Computed values

Zn2Sn2As3P (C2, monoclinic), O-on-As substitution, site 4c at 0.25 0.74 0.78, in the growth that favours it most by r2SCAN+rVV10 with HSE06 band edges (remark: further charges may be stable) -> formation energy with Fermi level in mid gap 2.07 eV
TaWGeSi3 (P4mm), +0.8% biaxial strain in the (100) plane by PET-MAD-S 1.6 (machine-learned potential) (remark: without LO-TO splitting) -> highest zone-center phonon 354 cm⁻¹
P63/mmc Mg(10-10) on I4/mmm Ba4As2O(001) by r2SCAN+rVV10 -> shortest distance across 2.72 Å, interface dipole 1.55 eV
Cu8Cd2Fe4Sc2Sb2O21 (P1, triclinic) by r2SCAN+U -> volume 12.3 Å³ per atom